DFT results

Q: What does r2SCAN+rVV10 give for monoclinic MgMn2N2 (space group C2/m, #12)?
A: The density is 5.20 g/cm³, the energy above competing phases is -8 meV/atom, the cohesive energy is 4.42 eV/atom and the states at Fermi level is 0.24 per eV per atom.

Task: estimate the HSE06 result for tetragonal AcNbO4 (space group I4_1/amd, #141).
Answer: volume 17.6 Å³/atom